Computed values

| crystal | space group | case | theory | remark | result |
|---|---|---|---|---|---|
| Ca2Hf3O8 | C2/m | [100]–[010] shear strain: +1.5% | HSE | - | theoretical band-gap energy 5.82 eV |
| MgZnSe2 | Pmn2_1 | missing zinc atom | r2SCAN+rVV10 with HSE06 band edges | - | E(-/2-) - E_VBM 1.57 eV; E_CBM - E(-/2-) 1.41 eV |
| Ni4Si7P | P-43m | - | r²SCAN | - | volumetric mass density 4.87 g/cm³; decomposition energy (negative if stable) 78 meV per atom; E_coh 4.85 eV atom⁻¹; DOS at E_F 0.30 per eV per atom |
| non-crystalline Si-H-B (22 at.% H and 16 at.% B, balance Si, 1.981 g/cc) | - | - | r2SCAN+rVV10 | a learned potential made the glass; this method failed its lab check; its conductivities tend to be low | κ_AF(600 K) 0.602 W/m·K |
| Ca2NiIrO6 | P2_1/c | - | r2SCAN+U and HSE06 | - | static k value 17.1 |
| Rb2TmYS4 | P2/m | - | r2SCAN+rVV10 shifted to the HSE06 gap | - | refractive index along c* at a wavelength of 589 nm 2.17; refractive index at 589 nm for light polarized along b 2.27; n_a(589 nm) 2.27 |
| CaIr5Si3 | P4/mmm | - | r²SCAN | - | V/N 15.3 Å³/atom |
| NiPt5 | C2/m | - | r²SCAN | - | bulk modulus 248 GPa |
| Ca8ZnCo3Si8O28 | P-4 | - | r2SCAN+U | - | V_zz at the Zn nucleus 1.18 ×10²¹ V/m²; asymmetry parameter of the electric field gradient at Zn 0.00; Zn NQCC (absolute value) 3.48 MHz; highest nuclear quadrupole resonance frequency of zinc 1.04 MHz |
| Fe3SiO6F | P1 | - | r2SCAN+U | - | volumetric mass density 4.10 g/cm³ |
| MgHg3Te4 | I-42m | - | r2SCAN with spin–orbit coupling | The undoped crystal's own electrons and holes change the coefficient by 10 μV/K or more up to 10¹⁸ per cm³ at 300 K, up to 10¹⁹ at 600 K and up to 10¹⁹ at 900 K, and the second set's often at heavier doping and lower temperature too. Those values, of which some even have their sign reversed, hang on the gap, and on giving electrons and holes the same relaxation time. r2SCAN usually makes a gap too narrow. HSE06 gives these bands a gap of 0.54 eV | 300 K thermoelectric power (TEP) without doping -265 μV K⁻¹; 600 K thermoelectric power (TEP) without doping -141 μV K⁻¹; 900 K thermoelectric power (TEP) without doping -104 μV K⁻¹ |
| AgScS2 | P-3m1 | silver-on-scandium antisite | r2SCAN with HSE06 band edges | further charges may be stable | ZPL (e⁻ capture at q = -1) 1.14 eV; lattice relaxation energy for electron capture by the -1 charge state 0.26 eV; mean phonon energy E_ph for capture of an electron by the -1 charge state 29 meV; classical nonradiative multiphonon (NMP) barrier for electron capture in charge state -1 0.77 eV; luminescence band maximum for radiative capture of an electron by the defect with charge -1 0.89 eV; emission linewidth at 300 K for electron capture by the -1 charge state 0.28 eV |
| NiGe (011) (Pnma) on CdS (10-10) (P6_3mc) | - | - | r2SCAN+rVV10 with HSE06 band edges | this method failed a lab check: a barrier's change between two metals on one substrate | E_c − E_F at the interface 0.39 eV; E_F − E_v at the interface 1.80 eV |
| CsNH2SO3 | P21/c | - | HSE | - | ε_∞ 2.31; index of refraction (n) 1.52; n_max − n_min 0.016; optical reflectivity at photon energies below E_g 0.043; high-frequency polarizability α_∞ 8.62 Å³ per formula unit |
| MgZn2-type KAu2 | - | - | phonons alone in r2SCAN, at 300 K | - | mean free path of conduction electrons at 300 K with the r2SCAN meta-GGA 10.5 nm |
| TiTaAu | P4/nmm | - | PBEsol+DMFT | - | largest persistent d-electron local moment in the paramagnet 0.137 μ_B |